Simulation summary

CuYGe3 [P2/m, No. 10]; r2SCAN; imaginary part of the interband dielectric function at 3 eV 18; imaginary part of the interband dielectric function at 5 eV 8.5
ScNi3P2 [C2/m]; r2SCAN; imaginary part of the interband dielectric function at 3 eV 12; imaginary part of the interband dielectric function at 5 eV 7.7
Bi2GaAu4Sb [P2/m, No. 10]; r2SCAN; imaginary part of the interband dielectric function at 3 eV 7.2; imaginary part of the interband dielectric function at 5 eV 3.4
CaAsP2 [P-1]; r2SCAN; imaginary part of the interband dielectric function at 0.5 eV 0.77; imaginary part of the interband dielectric function at 0.75 eV 0.58; imaginary part of the interband dielectric function at 1 eV 0.56; imaginary part of the interband dielectric function at 1.25 eV 1.0; imaginary part of the interband dielectric function at 1.5 eV 5.0; imaginary part of the interband dielectric function at 2 eV 7.1
Sn4In2NiSr2 [I4/mmm, No. 139]; r2SCAN; imaginary part of the interband dielectric function at 3 eV 11; imaginary part of the interband dielectric function at 5 eV 5.0
ZrZnGa [P-6m2]; r2SCAN; imaginary part of the interband dielectric function at 0.5 eV 14; imaginary part of the interband dielectric function at 0.75 eV 19; imaginary part of the interband dielectric function at 1 eV 24; imaginary part of the interband dielectric function at 1.25 eV 25; imaginary part of the interband dielectric function at 1.5 eV 24; imaginary part of the interband dielectric function at 2 eV 19
Al2Hf6N [Fm-3m, No. 225]; r2SCAN; imaginary part of the interband dielectric function at 0.5 eV 57; imaginary part of the interband dielectric function at 0.75 eV 44; imaginary part of the interband dielectric function at 1 eV 48; imaginary part of the interband dielectric function at 1.25 eV 39; imaginary part of the interband dielectric function at 1.5 eV 27; imaginary part of the interband dielectric function at 2 eV 17
Ga2Pd2Mg3 [R-3m, No. 166]; r2SCAN; imaginary part of the interband dielectric function at 3 eV 11; imaginary part of the interband dielectric function at 5 eV 4.4
Al4Ga3Ag2 [C2/m, No. 12]; r2SCAN; imaginary part of the interband dielectric function at 0.5 eV 214; imaginary part of the interband dielectric function at 0.75 eV 117; imaginary part of the interband dielectric function at 1 eV 70; imaginary part of the interband dielectric function at 1.25 eV 53; imaginary part of the interband dielectric function at 1.5 eV 37; imaginary part of the interband dielectric function at 2 eV 24
Ir3Ni2Ca [P6/mmm, No. 191]; r2SCAN; imaginary part of the interband dielectric function at 0.5 eV 91; imaginary part of the interband dielectric function at 0.75 eV 67; imaginary part of the interband dielectric function at 1 eV 61; imaginary part of the interband dielectric function at 1.25 eV 46; imaginary part of the interband dielectric function at 1.5 eV 36; imaginary part of the interband dielectric function at 2 eV 28
CaLaMgIn [F-43m]; r2SCAN; imaginary part of the interband dielectric function at 0.5 eV 25; imaginary part of the interband dielectric function at 0.75 eV 53; imaginary part of the interband dielectric function at 1 eV 21; imaginary part of the interband dielectric function at 1.25 eV 21; imaginary part of the interband dielectric function at 1.5 eV 21; imaginary part of the interband dielectric function at 2 eV 27
GaZn2Au2Y [P-3m1, No. 164]; r2SCAN; imaginary part of the interband dielectric function at 3 eV 8.7; imaginary part of the interband dielectric function at 5 eV 6.0
AlNi3Nb2 [P63/mmc, No. 194]; r2SCAN; imaginary part of the interband dielectric function at 3 eV 17; imaginary part of the interband dielectric function at 5 eV 7.5
SnZr2N [P63/mmc, No. 194]; r2SCAN; imaginary part of the interband dielectric function at 0.5 eV 42; imaginary part of the interband dielectric function at 0.75 eV 43; imaginary part of the interband dielectric function at 1 eV 39; imaginary part of the interband dielectric function at 1.25 eV 20; imaginary part of the interband dielectric function at 1.5 eV 16; imaginary part of the interband dielectric function at 2 eV 19
Zn2Ni5Ce2 [R-3m, No. 166]; r2SCAN; imaginary part of the interband dielectric function at 0.5 eV 94; imaginary part of the interband dielectric function at 0.75 eV 59; imaginary part of the interband dielectric function at 1 eV 55; imaginary part of the interband dielectric function at 1.25 eV 46; imaginary part of the interband dielectric function at 1.5 eV 35; imaginary part of the interband dielectric function at 2 eV 25
Ni2Mg2Ca [I4/mmm, No. 139]; r2SCAN; imaginary part of the interband dielectric function at 0.5 eV 66; imaginary part of the interband dielectric function at 0.75 eV 22; imaginary part of the interband dielectric function at 1 eV 21; imaginary part of the interband dielectric function at 1.25 eV 34; imaginary part of the interband dielectric function at 1.5 eV 26; imaginary part of the interband dielectric function at 2 eV 19